| crystal | symmetry | case | method | remark | result | measured |
|---|---|---|---|---|---|---|
| Nb3AtBr7 | P3m1 | - | r2SCAN+rVV10 | - | total magnetic moment per atom 0.00 Bohr magnetons per atom | - |
| Cd₃HgSe₈ | R3̄, no. 148 | - | r2SCAN+rVV10 | - | E_form -0.37 eV/atom | - |
| AuTiP | P3, no. 143 | - | r2SCAN+rVV10 | - | mass density 9.35 g cm⁻³; energy relative to competing phases 98 meV per atom; energy of cohesion 4.88 eV/atom; electronic density of states at the Fermi level N(E_F) 0.43 per eV per atom | - |
| alpha-AlF3 | R-3c | S on F's site | HSE06 | further charges may be stable | ZPL for capture of a valence-band hole (initial charge state -1) 6.41 eV; lattice relaxation energy for hole capture by the -1 charge state 1.52 eV; average phonon energy for hole capture in charge state -1 71 meV; HR factor S, lower limit (h⁺ capture, charge state -1) 21.5; classical hole capture barrier (q = -1) 3.94 eV; peak emission energy E_em for hole capture at charge -1 (if radiative) 4.89 eV | - |
| AuNa₃O | Pm3̄m, no. 221 | - | WC | - | bulk modulus 43 GPa | - |
| Al₂MgSe₄ | - | Cd-for-Al substitution in a sheet, on 1 of 8 sublattice sites | PBEsol | doubtful: the moment doesn't fit the electron count, so bands are partly filled on this k-mesh | total spin moment per cell 0.638 μB; highest spin moment of any atom 0.127 μB | - |
| C₁₆H₁₃NO₃ | P2₁, no. 4 | - | r2SCAN+rVV10 | - | calculated electronic band gap 2.71 eV | - |
| C16H14CdN6S4 | P-1 | electrons | HSE06+SOC | The electrons are so heavy that they may hop rather than move in bands, which the calculation assumes | Seebeck coefficient at 600 K and a carrier concentration of 1e+18 cm⁻³ -714 μV/K; Seebeck coefficient at 600 K and a carrier concentration of 1e+19 cm⁻³ -515 μV/K; Seebeck coefficient at 600 K and a carrier concentration of 1e+20 cm⁻³ -315 μV/K; Seebeck coefficient at 600 K and a carrier concentration of 1e+21 cm⁻³ -97 μV/K | - |
| Sn₂Cd₂Sr | I4/mmm, no. 139 | constrained to the SrCd₂Ge₂ lattice | PBEsol | - | mean nearest-neighbour (NN) spacing 2.840 Å; Sn-site bond length averaged over the 5 nearest neighbours 2.724 Å | - |
| FeNa₂O₄ | Cmcm, no. 63 | - | r2SCAN+U | - | iron electric field gradient (V_zz) -0.93 ×10²¹ V/m²; (V_xx − V_yy)/V_zz at the Fe site 0.01 | - |
| PtRbO₆I | P312, no. 149 | - | r2SCAN | - | G_Hill 26.82 GPa; Young's modulus E in the Hill approximation 70.01 GPa; second-order elastic constant C11 168.1 GPa; second-order elastic constant C12 87.46 GPa; second-order elastic constant C13 21.91 GPa | - |
| C15 Cr₂Ti | - | - | PBEsol | without LO-TO splitting | maximum zone-center phonon frequency (no LO-TO splitting) 424 cm^-1 | - |
| CdB | R3̄m, no. 166 | - | LDA | - | volume 12.8 Å³/atom | - |
| Y₂AsN | P4/mmm, no. 123 | at 10 GPa | MACE-MPA-0 (machine-learned potential) | - | lowest Γ-point phonon frequency excluding acoustic modes (imaginary reported as negative) -196.1 cm^-1 | - |
| MgAu2Zn6 | C2/m | - | r2SCAN | - | shear modulus of elasticity 23.2 GPa; elastic modulus 64.0 GPa; ν 0.38; mass density 9.36 g cm⁻³; incompressibility K 81.8 GPa; universal elastic anisotropy (A_U) 3.2 | - |
| SrMgPd5P2 | P4/mmm | - | r2SCAN | - | real part of the dielectric function at 633 nm -8.6; ε″(633 nm) 21 | - |
| GeTe | Cmcm, no. 63 | - | r2SCAN+rVV10 | - | m_h* (∥ c) 0.045 m0; effective mass of holes in the a direction 0.058 m0; effective hole mass parallel to b 1.8 m0 | GeTe (R3m): hole mass 0.3 m_e (2e+20 carriers per cm³, density-of-states) |
| Ba4AlSi3 | Pmm2 | - | r2SCAN | - | calculated electronic band gap 0.00 eV | - |
| Ga₅Co₂Zr | I4/mmm, no. 139 | - | r2SCAN | - | d ln μ/d ln V of the magnetic moment μ 6.34; incompressibility K 124 GPa | - |
| SmSrNaCl₆ | P3̄1c, no. 163 | - | HSE06 | 4f levels left out | calculated electronic band gap 6.39 eV | - |
| AlMo₄Ti | C2/m, no. 12 | - | r2SCAN | - | Ti 3d orbital occupancy per atom 2.8; barycentre of the filled part of the Ti 3d band referenced to the Fermi energy -1.64 eV; Mo 4d orbital occupancy per atom 5.3; barycentre of the filled part of the Mo 4d band referenced to the Fermi energy -2.19 eV; Al 3p orbital occupancy per atom 2.2; barycentre of the filled part of the Al 3p band referenced to the Fermi energy -2.90 eV | - |
| HfTiAg4 | P4/mmm | - | r2SCAN | - | average imaginary part of the interband relative permittivity (800–2500 nm) 30 | - |
| AuSr₂P | R3̄m, no. 166 | - | r2SCAN+rVV10 | - | energy above hull (E_hull) 94 meV per atom; energy of cohesion 3.81 eV/atom; mass density 5.44 g cm⁻³; SOC-corrected formation energy -0.972 eV/atom | - |
| RbPaS3 | Pm-3m | interstitial H | r2SCAN+rVV10 with HSE06 band edges | - | emission FWHM at 300 K for hole capture in charge state 0 0.35 eV | - |